Simulation summary

We ran r²SCAN+rVV10 on spinel cadmium indium selenide and found that its formation energy is -0.71 eV atom⁻¹. When As on the Si site in tetragonal Be2GeSiP4 [I-4] (growth conditions giving the lowest defect formation energy) is calculated with r²SCAN with HSE06 band edges, the defect formation energy with EF halfway between the VBM and CBM is 0.88 eV. When tetragonal Cu6YGe2 [P4/mmm] is calculated with r²SCAN, the free-carrier plasma energy without interband screening is 5.67 eV, the minimum unscreened plasma energy over polarizations is 5.51 eV, the lowest plasmon energy ħω_pl is 15.15 eV, the −Re(ε)/Im(ε) at a wavelength of 633 nm is 0.50, the solar energy absorption of an opaque layer is 35 % and the luminous transmittance of a 10 nm thick film is 33 %. When cubic Ca3AsN is calculated with HSE06 + SOC, the intrinsic carrier concentration at 900 K is 6.2e+15 cm⁻³. When Ti5Te4(110)/SnNb2O6(100) is calculated with r²SCAN+rVV10 with HSE06 band edges (remark: this method failed a lab check: a barrier's change between two metals on one substrate), the n-SBH is 0.54 eV and the p-SBH is 1.94 eV. We ran evGW0@r²SCAN on hexagonal In2TeSe [P-6m2] and found that its calculated bandgap energy is 0.94 eV. We ran r²SCAN+rVV10 on monoclinic YCs3Sb2Te6 [C2/m] and found that its Cs 5p PDOS per atom integrated over occupied states is 6.0, its barycentre of the filled part of the Cs 5p band referenced to the valence band edge Ev is -8.92 eV, its Y 4d PDOS per atom integrated over occupied states is 1.8, its Sb 5s PDOS per atom integrated over occupied states is 2.0, its barycentre of the filled part of the Sb 5s band referenced to the valence band edge Ev is -8.26 eV and its Sb 5p PDOS per atom integrated over occupied states is 2.6. When monoclinic MnSiS4 [C2/m] is calculated with r²SCAN+rVV10, the exfoliation energy is 18.4 meV/Å², the exfoliation energy is 58 meV atom⁻¹, the IE (monolayer) is 6.28 eV and the monolayer EA is 5.45 eV. When hexagonal Ti4SbN2S [P-6m2] is calculated with r²SCAN, the Ti-3d N(EF) per eV per Ti atom is 0.76, the Sb-5s N(EF) per eV per Sb atom is 0.013, the Sb-5p N(EF) per eV per Sb atom is 0.38, the N-2p N(EF) per eV per N atom is 0.061 and the S-3p N(EF) per eV per S atom is 0.083. We ran r²SCAN on the rhombohedral Rh5Sr6O15(10-11) surface [R32] (terminated by half a layer of O, with Sr beneath and, on the other side, terminated by half a layer of O, with O beneath) and found that its average surface energy is 1.25 J m⁻² and its mean direction-averaged surface stress (tensile positive) is 1.4 N/m. When trigonal Mo2Te3Se [P3m1] is calculated with r²SCAN+rVV10, the energy above the ground-state hull is 21 meV atom⁻¹, the cohesive energy per atom is 4.10 eV atom⁻¹, the ρ is 7.44 g/cc and the formation energy E_f calculated with spin–orbit coupling (SOC) is -0.390 eV atom⁻¹. We ran HSE on the monoclinic Sr2Mn3H2P4O16(10-1) surface [P21/c] (O-terminated, with O and Sr beneath, from the bulk band edges) and found that its surface electron affinity (EA) is 2.04 eV.